{"formula": "Cu2HgI5", "sg": "P1", "xc": "r²SCAN+U+rVV10", "unit cell volume [Å³]": 273.2, "number of atoms in the cell": 8, "volume per atom [Å³]": 34.15}
{"formula": "Li2AgBi", "sg": "F-43m", "xc": "r²SCAN", "unit cell volume [Å³]": 313.3, "number of formula units Z": 4}
{"formula": "Cs4InCl5", "sg": "I4", "xc": "r²SCAN+rVV10", "volume of the unit cell (Z = 2) [Å³]": 771.2, "volume per atom [Å³]": 38.56}
{"formula": "Hf2Co3Ga", "sg": "P63/mmc", "xc": "r²SCAN", "unit cell volume (Z = 2) [Å³]": 171.4}
{"formula": "La6SnSb", "sg": "P4/mmm", "xc": "r²SCAN", "volume of the unit cell (Z = 1) [Å³]": 254.6}
{"formula": "SnSi9", "sg": "Cm", "xc": "PBE", "volume of the conventional unit cell [Å³]": 435.3, "number of formula units Z": 2}
{"formula": "RbScO2", "sg": "P-6m2", "xc": "HSE06", "unit cell volume (Z = 1) [Å³]": 58.00, "volume per atom [Å³]": 14.50}
{"formula": "Ru2Co2Cu3Al7", "sg": "P4mm", "xc": "PET-OMat-S (machine-learned potential)", "unit cell volume [Å³]": 180.7, "number of atoms in the cell": 14}
{"formula": "InAuO", "sg": "P4/mmm", "xc": "PBEsol", "volume of the conventional unit cell [Å³]": 51.30, "number of formula units Z": 1, "volume per atom [Å³]": 17.10}
{"formula": "Sn8TeSe7", "sg": "Cm", "xc": "r²SCAN+rVV10", "unit cell volume [Å³]": 897.3, "number of atoms in the cell": 32}
{"formula": "InGa", "sg": "P-6m2", "xc": "WC", "volume of the unit cell [Å³]": 44.20, "number of formula units Z": 1}
{"formula": "K2PbCuCl6", "sg": "Fm-3m", "xc": "revPBE", "unit cell volume (Z = 4) [Å³]": 1210}